Simulation summary

DFT (r2SCAN) gives Sc2MgN (P63/mmc, no. 194) a B0 of 79 GPa.

DFT (r2SCAN) gives Ca3Mg11 (Immm, no. 71) a B0 of 31 GPa.

r2SCAN+rVV10 gives CsCeSiSe4 (P212121, no. 19) a B0 of 22 GPa.

r2SCAN+rVV10 gives OsSbSe (P21/c, no. 14) a B0 of 152 GPa.